DFT results

With r2SCAN+rVV10, we obtain for AgInBr4 [P-42c] a bulk/shear modulus ratio of 3.97, a compressional wave velocity of 1.92 km s⁻¹, a transverse sound velocity of 0.83 km s⁻¹, an average sound velocity of 0.94 km s⁻¹, a ΘD of 87 K and a κ_min of 0.19 W/m-K.
Calculations on K3VO2(SO4)2 [#4] with r2SCAN yield a bulk/shear modulus ratio of 1.86, a compressional wave velocity of 4.00 km s⁻¹, a transverse sound velocity of 2.24 km s⁻¹, an average sound velocity of 2.49 km s⁻¹, a ΘD of 293 K and a κ_min of 0.74 W/m-K.
Calculations on CrGa [#166] with r2SCAN (remark: metallic, and in good metals electrons carry most of the heat) yield a bulk/shear modulus ratio of 1.53, a compressional wave velocity of 4.96 km s⁻¹, a transverse sound velocity of 2.93 km s⁻¹, an average sound velocity of 3.25 km s⁻¹, a ΘD of 393 K and a κ_min of 1.0 W/m-K.
With r2SCAN, we obtain for full-Heusler ScPd2Pb (remark: metallic, and in good metals electrons carry most of the heat) a bulk/shear modulus ratio of 4.45, a compressional wave velocity of 3.88 km s⁻¹, a transverse sound velocity of 1.61 km s⁻¹, an average sound velocity of 1.82 km s⁻¹, a ΘD of 206 K and a κ_min of 0.57 W/m-K.